* CaScZn4 (Pmmm): r2SCAN atomic volume 19 Å³/atom
* Ag2CuF4 (Cmmm): r2SCAN E_above_hull 60 meV per atom, cohesive energy of the solid 3.28 eV/atom, density ρ 5.25 g cm⁻³
* monoclinic MgBe₂Te₃ (Cc): r2SCAN+rVV10 density ρ 4.57 g cm⁻³, formation energy ΔEcp relative to the most competing phases 45 meV per atom, cohesive energy of the solid 3.46 eV/atom
* orthorhombic Sr₂F₅ (Ibam): r2SCAN ΔEf -3.6 eV/atom
* monoclinic BiInS (C2/m): HSE06 computed Eg^dir 0.72 eV
* RbKMnCl6 (P312): r2SCAN+U+rVV10 principal component of the electric field gradient at the rubidium site -0.20 ×10²¹ V/m², asymmetry parameter of the electric field gradient at Rb 0.00, modulus of the rubidium nuclear quadrupole coupling e²Qq/h 0.658 MHz, highest nuclear quadrupole resonance frequency of rubidium 0.329 MHz, principal component of the electric field gradient at the potassium site 1.93 ×10²¹ V/m², asymmetry parameter of the electric field gradient at K 0.00
* orthorhombic Co₂Zn (Cmcm): r2SCAN ΔEf 0.0 eV/atom
* orthorhombic SrPdIn₂ (Cmcm), neutral V(Pd), Pd-rich growth conditions: r2SCAN defect formation enthalpy ΔHf 1.6 eV
* Ba2MgGe2O7 (P-421m), holes: r2SCAN with spin–orbit coupling (remark: The holes are so heavy that they may hop rather than move in bands, which the calculation assumes) maximum power factor per unit relaxation time (PF/τ) at 300 K 7.4 ×10¹⁰ W/(m K² s)
* trigonal NiMnSe₂ (P3̄m1): r2SCAN E_above_hull 12 meV per atom, cohesive energy of the solid 3.87 eV/atom, density ρ 6.33 g cm⁻³
* rhombohedral Mg₂LaZn₂Sn₂ (R3̄m), (112̄0) facet, t_film = 9.4 Å: PBEsol average DOS within approximately ±0.2 eV of the Fermi level 0.419 states/eV per atom
* tetragonal MgHf₄Ru₅ (P4/mmm), 99Ru Mössbauer spectrum: r2SCAN average isomer shift relative to Ru metal -0.16 mm/s